Calculated properties

Crystal; Symmetry; Theory; Result
Fe2Pt3Ni3; P4mm; SevenNet-l3i5 (machine-learned potential); "cell volume V 106.9 Å³; number of formula units Z 1"
HfCoGe2; P4/nmm; DFT-LDA; unit cell volume (8 atoms) 120.2 Å³
Rb2Ca2PAs; P4mm; DFT-LDA; volume of the conventional unit cell (6 atoms) 188.6 Å³
LiZnSi2P; R3m; r2SCAN meta-GGA; "volume of the unit cell (hexagonal axes) 261.4 Å³; number of formula units Z 3"